Calculated properties

Be3Sn2P4Se (space group P222) was studied in r2SCAN meta-GGA, where its unit cell volume (80 atoms) equals 1555 Å³.